| Crystal | Space group | Theory | Result |
|---|---|---|---|
| MgNi₂O₃ | Immm | r²SCAN+U | shear modulus 117 GPa; elastic modulus (E) 294 GPa |
| Co₄Ga | I4/m | r²SCAN | shear modulus 69.1 GPa; elastic modulus (E) 184 GPa; negative ratio of transverse to axial strain 0.33; theoretical density 8.91 g/cc; bulk modulus −V(∂P/∂V) 185 GPa; Ranganathan–Ostoja-Starzewski anisotropy index 4.1 |